At the r2SCAN+U+rVV10 level, VCl2·2H2O (C2/m) shows a unit cell volume of 219.4 Å³ and a number of formula units Z of 2.
At the r2SCAN level, AlB4P5 (R3m) shows a unit cell volume (hexagonal axes) of 397.5 Å³, a number of atoms in the cell of 30 and a volume per atom of 13.25 Å³.
According to HSE06, NbRh2Co intermetallic (P4/mmm) has a unit cell volume (Z = 1) of 53.61 Å³.
At the SevenNet-l3i5+D3(BJ) (machine-learned potential) level, tantala (Cmmm) shows a unit cell volume (Z = 2) of 196.2 Å³ and a volume per atom of 14.01 Å³.
At the HSE06 level, LaAu4Ag (F-43m) shows a unit cell volume (Z = 4) of 493.4 Å³.
At the r2SCAN level, spinel cadmium aluminate shows a unit cell volume (Z = 8) of 587.6 Å³.
According to revPBE, ScRuZn2 intermetallic (Fm-3m) has a unit cell volume (16 atoms) of 252.1 Å³.
According to r2SCAN, the lanthanum ruthenium manganese oxide La2RuMnO6 (Fm-3m) has a unit cell volume (40 atoms) of 479.7 Å³.
At the PET-MAD-S 1.6 (machine-learned potential) level, Sc4InAl (P-6m2) shows a unit cell volume of 133.3 Å³, a number of formula units Z of 1 and a volume per atom of 22.22 Å³.
According to r2SCAN, Zr2AlN MAX phase has a unit cell volume of 131.2 Å³, a number of atoms in the cell of 8 and a volume per atom of 16.40 Å³.
At the HSE06 level, PtAg8 intermetallic (I4/mmm) shows a unit cell volume (18 atoms) of 311.6 Å³.
According to PBE, CuGeP2 (I-42d) has a unit cell volume (16 atoms) of 308.7 Å³.
According to HSEsol, the calcium magnesium manganese oxide CaMgMn2O4 (Pmn2_1) has a unit cell volume of 213.9 Å³ and a number of atoms in the cell of 16.
At the PET-OMat-S (machine-learned potential) level, NiRuCu6 (P4/mmm) shows a unit cell volume (8 atoms) of 96.15 Å³ and a volume per atom of 12.02 Å³.
According to PET-OMat-S (machine-learned potential), the strontium palladium silicide SrPd4Si4 (I4/m) has a unit cell volume (18 atoms) of 327.0 Å³.
According to PBEsol, Cd3ZnSTe3 (Amm2) has a unit cell volume of 480.7 Å³ and a number of formula units Z of 2.
At the BEEF-vdW level, the gold chromium oxide AuCrO2 (R-3m) (remark: not the ground state) shows a unit cell volume (hexagonal axes, 12 atoms) of 150.9 Å³.
According to PBEsol, Nb5C2N3 (R-3m) has a unit cell volume (hexagonal axes, 30 atoms) of 321.9 Å³.
According to r2SCAN, Mg2GeSiN4 (I-4) has a unit cell volume of 177.8 Å³ and a number of formula units Z of 2.
At the PBEsol level, AlCu (P63/mmc) shows a unit cell volume (Z = 2) of 52.82 Å³.
According to r2SCAN+U, Sr3CuO2(O2)2 (P2_1/c) has a unit cell volume of 585.6 Å³ and a number of atoms in the cell of 40.
At the PBEsol level, V3Hf4Ga intermetallic (Pmmm) shows a unit cell volume of 140.1 Å³, a number of formula units Z of 1 and a volume per atom of 17.51 Å³.
According to HSE06, SrS3O9 (C2) has a unit cell volume (Z = 2) of 466.4 Å³.
According to r2SCAN, CaBe2As2 (P-3m1) has a unit cell volume of 88.20 Å³ and a number of atoms in the cell of 5.
At the r2SCAN level, NiZn3 (I4/mmm) shows a unit cell volume of 100.6 Å³ and a number of atoms in the cell of 8.
At the MS2 level, Sr2TeH2 (I4/mmm) shows a unit cell volume (10 atoms) of 225.8 Å³.
According to r2SCAN, the magnesium tantalum hydride MgTa3H5 (Cm) has a unit cell volume of 172.1 Å³ and a number of atoms in the cell of 18.
According to r2SCAN, the sodium lithium tantalum sulfide NaLiTa2S4 (P-3m1) has a unit cell volume of 133.3 Å³ and a number of formula units Z of 1.
According to r2SCAN, Zn2SnSiN4 (Pc) has a unit cell volume of 188.5 Å³, a number of atoms in the cell of 16 and a volume per atom of 11.78 Å³.
At the LAK level, the cobalt gallium nitride Co3GaN (Pm-3m) (remark: doubtful) shows a unit cell volume (Z = 1) of 54.59 Å³.
At the N12 level, the titanium copper germanide Ti2CuGe (P4/mmm) shows a unit cell volume of 57.44 Å³ and a number of formula units Z of 1.
According to PBEsol, Heusler Co2FeGe (Fm-3m) has a unit cell volume of 180.2 Å³ and a number of formula units Z of 4.